Calculations on dimanganese phosphide (Mn₂P) in I4/mcm, no. 140 with PBEsol yield a conventional cell volume of 127.7 Å³ and a number of atoms in the cell of 12. With PBE, we obtain for MnP-type ZrTe in Pnma a cell volume V (8 atoms) of 197.9 Å³. With r²SCAN+rVV10, we obtain for Zn₂Ca₂P₂Te in R3̄m, no. 166 a volume of the conventional unit cell (hexagonal axes, Z = 3) of 465.6 Å³. With r²SCAN+U+rVV10, we obtain for Co₂K₂O₅ in Cmce, no. 64 a conventional cell volume (36 atoms) of 659.5 Å³. Calculations on NbTi₂Sb in Ama2, no. 40 with r2SCAN yield a volume of the conventional unit cell of 286.2 Å³, a number of formula units Z of 4 and a volume per atom of 17.89 Å³. Calculations on PbHgLa in P6₃mc, no. 186 with PBEsol yield a cell volume of 167.3 Å³ and a number of formula units Z of 2. Calculations on CuInO₅As in Pnnm, no. 58 with r²SCAN+rVV10 yield a volume of the unit cell (32 atoms) of 445.1 Å³ and a volume per atom of 13.91 Å³. Calculations on AsTe₂ in P2₁, no. 4 with r²SCAN+D3(BJ) yield a volume of the conventional unit cell (Z = 4) of 366.4 Å³ and a volume per atom of 30.53 Å³. With r²SCAN+U+rVV10, we obtain for PtCu₂Y₂Sr₂BaO₁₀ in Cm, no. 8 a cell volume (Z = 2) of 489.2 Å³. With r²SCAN+U, we obtain for GaFeF₅ in Immm, no. 71 a conventional cell volume (Z = 2) of 177.9 Å³ and a volume per atom of 12.71 Å³. Calculations on LuNi in Pnma with vdW-DF2 yield a unit cell volume (Z = 4) of 159.8 Å³. Calculations on SnZrHfSe₆ in P3m1, no. 156 with rev-vdW-DF2 yield a unit cell volume (9 atoms) of 229.5 Å³ and a volume per atom of 25.50 Å³.